First-principles data

Formula & Space group & Functional & Remark & Result \\
\hline
As2TeSeS & Cc & HSE06 & - & calculated minimum vertical gap between the valence and conduction bands 1.18 eV; bandgap calculated with spin–orbit coupling (SOC) 1.05 eV \\
CrMn$_{2}$O$_{5}$ & P$\bar{1}$ & r²SCAN & - & calculated minimum vertical gap between the valence and conduction bands 0.08 eV \\
Cl$_{6}$CuU & C2/m & r2SCAN+rVV10 & - & calculated minimum vertical gap between the valence and conduction bands 0.52 eV; bandgap calculated with spin–orbit coupling (SOC) 0.42 eV \\
AgNa$_{3}$Te$_{2}$ & Ibam & HSE06 & - & calculated minimum vertical gap between the valence and conduction bands 3.02 eV \\
Mn$_{4}$Nb$_{2}$O$_{9}$ & P$\bar{3}$c1 & HSE06 & - & calculated minimum vertical gap between the valence and conduction bands 3.52 eV \\
AgCa$_{2}$S$_{4}$Y & P2/m & HSE06 & - & calculated minimum vertical gap between the valence and conduction bands 2.43 eV; bandgap calculated with spin–orbit coupling (SOC) 1.95 eV \\
Ca$_{7}$F$_{3}$KO$_{12}$Si$_{3}$ & P31c & HSE06 & - & calculated minimum vertical gap between the valence and conduction bands 6.62 eV; bandgap calculated with spin–orbit coupling (SOC) 6.58 eV \\
Be$_{2}$F$_{8}$LiNa$_{3}$ & P2$_{1}$/c & HSE06 & - & calculated minimum vertical gap between the valence and conduction bands 9.59 eV; bandgap calculated with spin–orbit coupling (SOC) 9.58 eV \\
Ca3BiBr3 & Pm-3m & HSE06 & - & calculated minimum vertical gap between the valence and conduction bands 2.40 eV; bandgap calculated with spin–orbit coupling (SOC) 1.88 eV; calculated lowest direct bandgap including spin-orbit interaction 1.88 eV \\
Cs$_{3}$Te$_{4}$V & P2$_{1}$3 & HSE06 & - & calculated minimum vertical gap between the valence and conduction bands 1.78 eV; bandgap calculated with spin–orbit coupling (SOC) 1.65 eV \\
O$_{11}$Ti$_{3}$V$_{2}$ & C2/c & r2SCAN+U & - & calculated minimum vertical gap between the valence and conduction bands 1.97 eV \\
C$_{18}$H$_{24}$CuN$_{6}$O$_{10}$ & P$\bar{1}$ & HSE06 & - & calculated minimum vertical gap between the valence and conduction bands 3.77 eV \\
Ra3P6O6N8 & P-3 & r²SCAN & - & calculated minimum vertical gap between the valence and conduction bands 5.04 eV; bandgap calculated with spin–orbit coupling (SOC) 5.04 eV \\
FNb$_{2}$O$_{7}$W & Cmmm & HSE06 & - & calculated minimum vertical gap between the valence and conduction bands 0.33 eV \\
Al$_{4}$Ge$_{3}$Os$_{8}$Si$_{6}$ & C2/c & HSE06 & - & calculated minimum vertical gap between the valence and conduction bands 1.07 eV \\
GdRb$_{2}$TbTe$_{4}$ & P$\bar{3}$m1 & HSE06 & 4f levels left out & calculated minimum vertical gap between the valence and conduction bands 1.98 eV \\
CmOCl & P4/nmm & HSE06 & - & calculated minimum vertical gap between the valence and conduction bands 5.64 eV; bandgap calculated with spin–orbit coupling (SOC) 5.04 eV \\
BIBO (B$_{3}$BiO$_{6}$) & - & HSE06+D3 & - & calculated minimum vertical gap between the valence and conduction bands 5.94 eV \\
MgAl2SiAs4 & I-4 & r²SCAN & - & calculated minimum vertical gap between the valence and conduction bands 1.54 eV \\
ClO$_{8}$Pr$_{3}$Si$_{2}$ & C2/c & HSE06 & 4f levels left out & calculated minimum vertical gap between the valence and conduction bands 6.77 eV \\
C$_{16}$H$_{12}$BrFO$_{2}$S & P$\bar{1}$ & HSE06 & - & calculated minimum vertical gap between the valence and conduction bands 4.49 eV; bandgap calculated with spin–orbit coupling (SOC) 4.41 eV \\
Au$_{6}$CsRb$_{3}$S$_{5}$ & P31m & HSE06 & - & calculated minimum vertical gap between the valence and conduction bands 3.09 eV; bandgap calculated with spin–orbit coupling (SOC) 2.85 eV; calculated lowest direct bandgap including spin-orbit interaction 2.99 eV \\
FeSSe & P2$_{1}$3 & HSE06 & - & calculated minimum vertical gap between the valence and conduction bands 1.84 eV; bandgap calculated with spin–orbit coupling (SOC) 1.83 eV \\
Cu$_{2}$KS$_{4}$Ta & Ama2 & r2SCANh & - & calculated minimum vertical gap between the valence and conduction bands 2.96 eV; D$_{calc}$ 4.15 g/cc; energy relative to the most stable decomposition products -5 meV/atom \\
ClErO$_{3}$Se & Pnma & HSE06 & 4f levels left out & calculated minimum vertical gap between the valence and conduction bands 6.10 eV \\
BaBr$_{6}$Zr & C2/m & HSE06 & - & calculated minimum vertical gap between the valence and conduction bands 3.74 eV; bandgap calculated with spin–orbit coupling (SOC) 3.49 eV \\
TlPd3O4 & Fm-3m & r²SCAN & - & calculated minimum vertical gap between the valence and conduction bands 1.63 eV; bandgap calculated with spin–orbit coupling (SOC) 1.20 eV \\
Ba2SrAl2Sb4 & C2/m & r2SCAN+rVV10 & - & calculated minimum vertical gap between the valence and conduction bands 0.13 eV; bandgap calculated with spin–orbit coupling (SOC) 0.00 eV \\
N$_{2}$O$_{6}$Sr & Pa$\bar{3}$ & r2SCANh & - & calculated minimum vertical gap between the valence and conduction bands 5.51 eV \\
LiYO2 & Pnma & HSE06 & - & calculated minimum vertical gap between the valence and conduction bands 6.38 eV; bandgap calculated with spin–orbit coupling (SOC) 6.35 eV \\
CuO$_{4}$V & Imma & HSE06 & - & calculated minimum vertical gap between the valence and conduction bands 2.33 eV; bandgap calculated with spin–orbit coupling (SOC) 1.88 eV \\
CaAgTeF & P4/nmm & r²SCAN & - & calculated minimum vertical gap between the valence and conduction bands 1.84 eV; bandgap calculated with spin–orbit coupling (SOC) 1.64 eV \\